Calculated properties

BLYP run on In3La [Pm-3m, cubic] finished: E_form = -0.43 eV/atom [expt.: formation enthalpy -49.94 kcal/mol (AuCu3 type, 298 K, DTA)]
PBEsol run on GdOH [R-3m, rhombohedral] finished: atomic volume = 13.0 Å^3/atom
r²SCAN run on InZn3Ni2 [P6/mmm, hexagonal] finished: N(E_F) = 0.45 per eV per atom
r²SCAN run on Pu2MgCuO8 [Cmmm, orthorhombic] finished: computed E_g (direct) = 0.33 eV, computed SOC-corrected band gap = 0.14 eV
HSE06 + spin-orbit coupling run on CuIn3As2Se2 [P-4m2] finished: smallest eigenvalue of the electron effective-mass tensor = 0.050 m_0, conduction-band effective mass along the heaviest axis = 0.054 m_0, electron density-of-states effective mass = 0.046 m_0, conduction-band effective DOS at 300 K = 2.5e+17 cm^-3, m_h* = 0.67 m_0, minimum hole effective mass over all directions = 0.66 m_0
r2SCAN+rVV10 run on Cr2Sn2S5 [P2/c] finished: atomic volume = 20.8 Å^3/atom
r²SCAN run on Co2CeSi2 [I4/mmm, tetragonal] finished: R(450 nm) = 38 %, R(550 nm) = 50 %, R(633 nm) = 53 %, R(650 nm) = 53 %
PBEsol run on CoNbSi [F-43m, cubic], +1.5% axial strain in the [111] direction (remark: without LO-TO splitting) finished: highest Γ-point phonon frequency = 339 cm^-1
r²SCAN run on LaCoSi3 [I4mm] finished: ρ_ph(300 K) in the ab plane = 26.38 uOhm cm, phonon-limited electrical resistivity ρ_c at 300 K = 32.23 uOhm cm, electron-phonon interaction constant lambda = 0.397, 300 K electron mean free path = 6.914 nm
r²SCAN run on Sn2Pd2Ba [C2/m, monoclinic] finished: real dielectric function ε_1(633 nm) = -6.3, optical dielectric constant (imaginary part, 633 nm) = 14
HSEsol run on NiCoCaGe2 [I-4m2, tetragonal] finished: electronic DOS in a window of about ±0.2 eV centered on the Fermi energy = 0.361 states/eV per atom, spin polarization near E_F = 9.23 %, maximum local spin moment = 1.560 Bohr magnetons
PBEsol run on AlPd5 [Pnma, orthorhombic] finished: resistivity ρ at 300 K = 9.3 uOhm cm
r²SCAN run on Al8Cu4Er [I4/mmm, tetragonal] finished: compression modulus = 115 GPa
r²SCAN run on Rh3Si [Pnma] finished: color coordinate L* = 82, CIELAB a* = 2, b* value = 1, CIELAB chroma C* = 2
r²SCAN run on Pt4PdMn3 [Cmmm, orthorhombic] finished: worst-axis ρ_0λ = 18.0 ×10⁻¹⁶ Ω m², transport spin polarisation = 32 %
r2SCAN with HSE06 band edges run on Ca5P8 [C2/m, monoclinic], carbon substitutional on phosphorus, 4i position, fractional coordinates 0.45, 0, 0.34 (remark: further charges may be stable) finished: full width at half maximum of the emission band at 300 K for electron capture at charge 0 = 0.43 eV
PBEsol run on InTi4C2O [P-6m2, hexagonal] finished: compression modulus = 177 GPa
r²SCAN run on NiPd6Au2 [C2/m] finished: Fermi-level density of states g(E_F) in the presence of SOC = 0.71 per eV per atom
r2SCAN with HSE06 band edges run on VSb2 contact on InP (110) (remark: this method failed its lab check) finished: Φ_Bn = 0.32 eV, Φ_Bp = 1.02 eV
HSE06 + spin-orbit coupling run on Ba4SeS3 [Cmmm], holes finished: Seebeck coefficient (1e+18 cm⁻³ doping, 600 K) = 687 uV/K, Seebeck coefficient (1e+19 cm⁻³ doping, 600 K) = 490 uV/K, Seebeck coefficient (1e+20 cm⁻³ doping, 600 K) = 300 uV/K, Seebeck coefficient (1e+21 cm⁻³ doping, 600 K) = 147 uV/K
r²SCAN run on Ga4Zn3IrLa2 [P-4m2, tetragonal] finished: Fermi-level density of states g(E_F) in the presence of SOC = 0.45 per eV per atom
r²SCAN run on La2Pt2Sb [P4/mbm] finished: N(E_F) = 0.59 per eV per atom
r²SCAN run on Al3Cr2 [P4132, cubic] finished: magnetization M = 0.00 μB/atom
r2SCAN+rVV10 run on Cs2LiCuTeSe [P4/nmm] finished: magnetization M = 0.00 μB/atom
r2SCAN+rVV10 with HSE06 band edges run on CdMgTe2 [Pmn21, orthorhombic], vacancy on the magnesium sublattice, growth conditions most conducive to defect formation (remark: further charges may be stable) finished: defect formation energy E^f for a mid-gap Fermi level = 1.25 eV
r2SCAN+rVV10 run on Ti0.51Nb0.35Ta0.14O2.25 glass (remark: a learned potential made the glass; this method failed its lab check; its conductivities tend to be low) finished: Allen-Feldman thermal conductivity at 600 K = 1.06 W/mK
HSE06 run on D024 TiPd3 [P63/mmc] finished: electronic DOS in a window of about ±0.4 eV centered on the Fermi energy = 0.265 states/eV per atom
rVV10 run on RhO2F6 [P-1, triclinic] finished: lowest optical phonon frequency at Γ (imaginary shown as negative) = 62.65 cm^-1
HISS run on HgCd3SeTe3 [R3m, rhombohedral] finished: atomic volume = 33.1 Å^3/atom
r²SCAN run on Hf5Si3 contact on Si (001), with Se segregation finished: specific interface energy γ_i = 0.79 J/m^2
r2SCAN+rVV10 with HSE06 band edges run on AuSn4 (010)/monoclinic ZrO2 (11-1) Schottky contact (remark: this method failed a lab check: a barrier's change between two metals on one substrate) finished: Φ_Bn = 1.24 eV, Φ_Bp = 3.97 eV
r2SCAN+rVV10 run on CoAl (110)/BaF2 (110) (fluorite type) (remark: this method failed a lab check: a work of adhesion's change between two substrates) finished: work of separation = 0.40 J/m^2, adhesion work (no more than twice the surface energy of the metal) = 0.40 J/m^2, angle of contact = 148 deg